| Crystal | Space group | Functional | Result |
|---|---|---|---|
| tetragonal ordered Hf0.5Zr0.5IrCoCd | #115 | GGA-PBEsol | cell volume V (8 atoms) 125.1 Å³; volume per atom 15.63 Å³ |
| cubic barium strontium copper antimonide (BaSrCuSb) | #216 | PET-OMat-S+D3(BJ) (machine-learned potential) | cell volume V 502.0 Å³; number of atoms in the cell 16; volume per atom 31.38 Å³ |
| LaYO3 | P3m1 | MACE-MPA-0+D3(BJ) (machine-learned potential) | cell volume V (5 atoms) 74.66 Å³ |
| triclinic Cu2CoMn3(PO4)6 | #1 | r2SCAN+U | cell volume V 419.4 Å³; number of formula units Z 1 |
| orthorhombic Mg2GaPN4 | #31 | r2SCAN+rVV10 | cell volume V 174.6 Å³; number of formula units Z 2; volume per atom 10.91 Å³ |
| trigonal Al2BP3 | #156 | r²SCAN | cell volume V (6 atoms) 105.4 Å³ |
| LaIrAs | I41md | GGA-PBEsol | cell volume V (Z = 4) 258.6 Å³; volume per atom 21.55 Å³ |
| tetragonal Al4As3PO16 | #82 | PET-MAD-S 1.6 (machine-learned potential) | cell volume V (Z = 2) 778.7 Å³ |